[HISS+SOC] InGa2Al3N6 (space group P3m1): computed Eg (direct) = 3.493 eV